- Mn2NiPd5 (I4/mmm): r2SCAN+SOC orbital moments (spins along c, Ni) 0.062 μB, orbital moments (spins along a, Ni) 0.071 μB